DFT results

intermetallic NiCuAl2 (space group Fm-3m) by DFT-r2SCAN → total magnetic moment 0.00 μB per formula unit
NaAgMoO4 (sodium silver molybdenum oxide) (space group C2/m) by DFT-r2SCAN → total magnetic moment 0.00 μB per formula unit